Simulation summary

At the DFT-r2SCAN level, Pt₃PdSc₄ in P4/mmm shows a reflectance (450 nm) of 17 %, a reflectance (550 nm) of 52 %, a reflectance (633 nm) of 60 % and a reflectance (650 nm) of 63 %.

At the r²SCAN+rVV10 level, HgBiSb in C2/m shows a reflectance (450 nm) of 85 %, a reflectance (550 nm) of 90 %, a reflectance (633 nm) of 91 % and a reflectance (650 nm) of 91 %.

According to DFT-r2SCAN, LaPdPtIn in P-6m2 has a reflectance (450 nm) of 42 %, a reflectance (550 nm) of 36 %, a reflectance (633 nm) of 54 % and a reflectance (650 nm) of 58 %.

According to DFT-r2SCAN, Ni3Sb in Pmmn has a reflectance (450 nm) of 38 %, a reflectance (550 nm) of 49 %, a reflectance (633 nm) of 56 % and a reflectance (650 nm) of 57 %.

At the DFT-r2SCAN level, Al₄Au₃ZrLa₂ in P-4m2 shows a reflectance (450 nm) of 49 %, a reflectance (550 nm) of 51 %, a reflectance (633 nm) of 57 % and a reflectance (650 nm) of 57 %.

At the DFT-r2SCAN level, Al₃Pd₄Zr₂ in C2/m shows a reflectance (450 nm) of 43 %, a reflectance (550 nm) of 42 %, a reflectance (633 nm) of 48 % and a reflectance (650 nm) of 48 %.

At the DFT-r2SCAN level, CdHg₄F₁₂ in I4/mmm shows a reflectance (450 nm) of 4 %, a reflectance (550 nm) of 8 %, a reflectance (633 nm) of 4 % and a reflectance (650 nm) of 4 %.

At the DFT-r2SCAN level, AuNiNb in P-6m2 shows a reflectance (450 nm) of 68 %, a reflectance (550 nm) of 61 %, a reflectance (633 nm) of 58 % and a reflectance (650 nm) of 57 %.

At the DFT-r2SCAN level, BiNi₄Sb₁₂ in Im-3 shows a reflectance (450 nm) of 63 %, a reflectance (550 nm) of 63 %, a reflectance (633 nm) of 61 % and a reflectance (650 nm) of 62 %.

According to DFT-r2SCAN, Zn₃Pd₂Ni in P4/mmm has a reflectance (450 nm) of 51 %, a reflectance (550 nm) of 53 %, a reflectance (633 nm) of 60 % and a reflectance (650 nm) of 62 %.

According to DFT-r2SCAN, Y3Cu4Au2 in C2/m has a reflectance (450 nm) of 39 %, a reflectance (550 nm) of 70 %, a reflectance (633 nm) of 75 % and a reflectance (650 nm) of 76 %.

At the r²SCAN+rVV10 level, AgNTe2 in Cmmm shows a reflectance (450 nm) of 44 %, a reflectance (550 nm) of 57 %, a reflectance (633 nm) of 57 % and a reflectance (650 nm) of 57 %.

At the DFT-r2SCAN level, CuPd₆Ti₂ in Fmmm shows a reflectance (450 nm) of 57 %, a reflectance (550 nm) of 58 %, a reflectance (633 nm) of 56 % and a reflectance (650 nm) of 56 %.

At the DFT-r2SCAN level, Al₂Ga₂Ag in R-3m shows a reflectance (450 nm) of 90 %, a reflectance (550 nm) of 90 %, a reflectance (633 nm) of 90 % and a reflectance (650 nm) of 90 %.

At the DFT-r2SCAN level, AlPt₆Ge in I-42m shows a reflectance (450 nm) of 59 %, a reflectance (550 nm) of 58 %, a reflectance (633 nm) of 58 % and a reflectance (650 nm) of 58 %.

According to DFT-r2SCAN, Ag4TeS in Imma has a reflectance (450 nm) of 27 %, a reflectance (550 nm) of 27 %, a reflectance (633 nm) of 32 % and a reflectance (650 nm) of 33 %.